{"formula": "hexagonal Mg2SbN", "sg": "P6_3/mmc", "xc": "DFT-r2SCAN", "bulk modulus [GPa]": 80}
{"formula": "hexagonal BaHfAu2Ga2", "sg": "P-6m2", "xc": "DFT-r2SCAN", "bulk modulus [GPa]": 82}
{"formula": "orthorhombic Ba2YInTe5", "sg": "Cmc2_1", "xc": "r2SCAN+rVV10", "bulk modulus [GPa]": 33}
{"formula": "BaTiNb2Ge2Sb2", "sg": "Fmmm", "xc": "r2SCAN+rVV10", "bulk modulus [GPa]": 68}
{"formula": "monoclinic LiSH·H2O", "sg": "C2/m", "xc": "r2SCAN+rVV10", "bulk modulus [GPa]": 23}
{"formula": "Ba2Sr2Y2Cu6O13", "sg": "Fmm2", "xc": "DFT-r2SCAN", "bulk modulus [GPa]": 114}
{"formula": "orthorhombic lead uranate (PbUO4)", "sg": "Pbcm", "xc": "DFT-r2SCAN", "bulk modulus [GPa]": 86}
{"formula": "trigonal CaAu2Zn2In", "sg": "P-3m1", "xc": "DFT-r2SCAN", "bulk modulus [GPa]": 70}
{"formula": "L12 PdCu3", "sg": "Pm-3m", "xc": "DFT-HSE06", "bulk modulus [GPa]": 140}
{"formula": "cubic Ti4Si3C", "sg": "Pm-3m", "xc": "DFT-PBEsol", "bulk modulus [GPa]": 140}
{"formula": "double perovskite Mn2CrSbO6", "xc": "r2SCAN+U", "bulk modulus [GPa]": 194}
{"formula": "tetragonal Ti2Fe2Rh2GaAl", "sg": "P-4m2", "xc": "DFT-r2SCAN", "bulk modulus [GPa]": 214}
{"formula": "MgZnO2", "sg": "I-42d", "xc": "DFT-r2SCAN", "bulk modulus [GPa]": 137}
{"formula": "tetragonal TaAu2", "sg": "I4/mmm", "xc": "DFT-r2SCAN", "bulk modulus [GPa]": 175}
{"formula": "monoclinic In2AlGa3As4Sb2", "sg": "Cm", "xc": "MACE-MPA-0 (machine-learned potential)", "bulk modulus [GPa]": 49}
{"formula": "BaSr2Ga2", "sg": "Cmc21", "xc": "r2SCAN+rVV10", "bulk modulus [GPa]": 19}
{"formula": "Sc8Ni3", "sg": "C2/m", "xc": "DFT-r2SCAN", "bulk modulus [GPa]": 78}
{"formula": "trigonal BiMgCdAlTe2", "sg": "P3m1", "xc": "r2SCAN+rVV10", "bulk modulus [GPa]": 42}
{"formula": "MgTiIr2", "sg": "Fm-3m", "xc": "DFT-r2SCAN", "bulk modulus [GPa]": 217}
{"formula": "trigonal silver ferricyanide (Ag3Fe(CN)6)", "sg": "P-31m", "xc": "DFT-r2SCAN", "bulk modulus [GPa]": 24}
{"formula": "orthorhombic MgPdIr2O6", "sg": "Cmmm", "xc": "DFT-r2SCAN", "bulk modulus [GPa]": 209}
{"formula": "hexagonal TaVB4", "sg": "P6/mmm", "xc": "DFT-r2SCAN", "bulk modulus [GPa]": 277}
{"formula": "tetragonal Hf2PtCu3", "sg": "P4mm", "xc": "DFT-r2SCAN", "bulk modulus [GPa]": 162}
{"formula": "triclinic Li4V5O10", "sg": "P1", "xc": "r2SCAN+U", "bulk modulus [GPa]": 123}
{"formula": "monoclinic KAgPS3", "sg": "C2/m", "xc": "r2SCAN+rVV10", "bulk modulus [GPa]": 27}
{"formula": "tetragonal BaCaW2O8", "sg": "I-4", "xc": "PET-OMAD-S (machine-learned potential)", "bulk modulus [GPa]": 69}
{"formula": "Y2Rh2Zn15", "sg": "R-3m", "xc": "DFT-r2SCAN", "bulk modulus [GPa]": 103}
{"formula": "cubic Au7Sn", "sg": "Fm-3m", "xc": "DFT-HSE06", "bulk modulus [GPa]": 131}
{"formula": "orthorhombic MnCo2Si3", "sg": "Cmmm", "xc": "DFT-r2SCAN", "bulk modulus [GPa]": 243}
{"formula": "tetragonal TaAlW2Mo2", "sg": "I4/mmm", "xc": "EAM (force field)", "bulk modulus [GPa]": 222}
{"formula": "La2PdGa", "sg": "Pmmn", "xc": "DFT-r2SCAN", "bulk modulus [GPa]": 58}
{"formula": "Y2ScInN", "sg": "P4/mmm", "xc": "DFT-r2SCAN", "bulk modulus [GPa]": 97}